Task: estimate the DFT (PBEsol) result for tetragonal GaRhSr2N (P4/mmm).
Answer: volume 21.5 Å³ per atom

Q: What does DFT (PBEsol) give for MgCd2Zn2O5 (I-4m2)?
A: The lowest optical-branch frequency at the BZ center (negative for an imaginary mode) is 52.86 1/cm, the optical absorption threshold at 10 per micron is 2.159 eV, the reflectance at 589 nm is 14.35 %, the refractive index at 589 nm is 2.091, the k (589 nm) is 0.460 and the refractive index at 193 nm is 2.008.

Task: estimate the DD-RSH-CAM result for a Be_Al center in cubic NbAlSr2O6 (Fm-3m) (1 in every 4 substituted) (remark: doubtful).
Answer: net spin magnetization integrated over the cell 1 Bohr magnetons

Task: estimate the r2SCAN meta-GGA result for orthorhombic Ir6RhW5 (Immm).
Answer: real part of the dielectric function at 633 nm 2.2 and imaginary dielectric function ε2(633 nm) 37

Q: What does r2SCAN+U+rVV10 give for orthorhombic VAg2Cl5 (Imm2)?
A: The net magnetic moment μ is 0.00 μB per atom.

Q: What does Boltzmann equation in r2SCAN+rVV10 give for monoclinic Sr5As2P6 (C2/m) (temperature: 300)?
A: The direction-averaged lattice contribution to the thermal conductivity at 300 K from Boltzmann transport theory at the r2SCAN level is 3.69 W/(m·K), the κ_lat along the lowest-conductivity axis (T = 300 K, BTE, r²SCAN) is 3.20 W/(m·K), the max/min LTC anisotropy at 300 K (DFT-r2SCAN + BTE) is 1.30, the mean phonon Γ/ω at 300 K (r2SCAN BTE) is 1.37 % and the coherence fraction κC/(κP + κC) at 300 K from r2SCAN BTE calculations is 3.97 %.

Q: What does r2SCAN meta-GGA give for tetragonal La4Ge2As (I-42d)?
A: The elastic constant C11 is 103 GPa, the elastic constant C12 is 35.2 GPa, the elastic constant C13 is 32.0 GPa, the elastic constant C33 is 99.5 GPa, the elastic constant C44 is 25.7 GPa and the elastic constant C66 is 25.0 GPa.

Q: What does r2SCAN meta-GGA give for trigonal MoTaAgO6 (P-31c)?
A: The silver 4d occupation number per atom is 9.8, the silver 4d band centre (filled states only, valence band top at zero) is -1.52 eV, the tantalum 5d occupation number per atom is 2.3, the tantalum 5d band centre (filled states only, valence band top at zero) is -5.16 eV, the molybdenum 4d occupation number per atom is 3.3 and the molybdenum 4d band centre (filled states only, valence band top at zero) is -5.66 eV.

Task: estimate the r2SCAN shifted to the HSE06 gap result for hexagonal WO3 (P63cm).
Answer: lowest photon energy with direct absorption coefficient α_dir ≥ 1 μm⁻¹ 4.10 eV, computed onset–gap separation (E_onset − E_gap) 0.79 eV, lowest photon energy with direct absorption coefficient α_dir ≥ 10 μm⁻¹ 4.54 eV, direct absorption coefficient at 589 nm 0.00 per μm and theoretical maximum power conversion efficiency of a 0.5 μm thick solar cell from direct absorption 0.2 %

Task: estimate the r2SCAN meta-GGA result for Ag2TeO3 (P21/c).
Answer: shortest Te–O bond length 1.89 Å and shortest Ag–O bond length 2.35 Å

Q: What does r2SCAN+rVV10 give for rhombohedral CaPdF6(01-12) grown on hexagonal WS2(0001)?
A: The W_sep is 0.26 J m-2, the smallest cross-interface atomic separation is 2.78 Å and the interface dipole is 0.89 eV.

Task: estimate the r2SCAN meta-GGA result for monoclinic NpPdCaSe3 (P21/m).
Answer: electronic density of states at the Fermi level N(EF) 0.24 per eV per atom

Task: estimate the r2SCAN meta-GGA result for Nb4NiGe (P4/mcc).
Answer: heat of formation -0.30 eV atom⁻¹

Q: What does r2SCAN meta-GGA give for tetragonal ZnAg6Mg (P4/mmm)?
A: The shear modulus is 28.9 GPa, the E is 78.9 GPa, the Poisson ratio (ν) is 0.36, the crystallographic density Dx is 9.02 g cm⁻³, the bulk modulus (K) is 96.0 GPa and the Ranganathan–Ostoja-Starzewski anisotropy index is 2.2.

Q: What does r2SCAN meta-GGA give for tetragonal AgPt2W (P4/mmm)?
A: The ratio of absorption cross-section to particle volume for a small sphere suspended in water at wavelengths of 400 to 700 nm is 12 μm²/μm³ and the ratio of absorption cross-section to particle volume for a small sphere suspended in water at wavelengths of 700 to 1350 nm is 3.9 μm²/μm³.

Q: What does r2SCAN meta-GGA give for tetragonal AuCuTi2 (P4mm)?
A: The heat of formation is -0.32 eV atom⁻¹.

Task: estimate the r2SCAN meta-GGA result for orthorhombic NbTa2S6 (Cmcm).
Answer: Wulff area ratio A_{hkl}/A_total for the dominant form 85 % and equilibrium crystal shape (ECS) elongation 1.08

Task: estimate the r2SCAN meta-GGA result for the (151) facet of orthorhombic WV (Cmmm).
Answer: surface energy σ 3.39 J m-2

Task: estimate the r2SCAN+rVV10 result for vivianite-type Mg3(PO4)2·8H2O.
Answer: elastic constant C46 -0.3 GPa

Task: estimate the HSE06 hybrid DFT result for trigonal TiSn2S3Te3 (P3m1) (same cell size and shape as Sn2ZrS3Te3).
Answer: computed bandgap energy 0.00 eV

Q: What does r2SCAN meta-GGA give for monoclinic Ag3F (P21/m)?
A: The main component Vzz of the EFG tensor at F is 4.91 ×10²¹ V/m² and the F quadrupolar asymmetry parameter ηQ is 0.58.

Task: estimate the r2SCAN meta-GGA result for orthorhombic InAg3Y2 (Fmmm).
Answer: ρλ product along the least favorable axis 20.4 ×10⁻¹⁶ Ω m²

Task: estimate the r2SCAN meta-GGA result for TiRuAl (Cmcm).
Answer: optical reflectivity R at 450 nm 48 %, optical reflectivity R at 550 nm 51 %, optical reflectivity R at 633 nm 50 % and optical reflectivity R at 650 nm 50 %

Task: estimate the r2SCAN meta-GGA result for Mg4Zn2In5 (P2/m).
Answer: λ at the reflectance dip 480 nm and dip reflectivity R_dip 81 %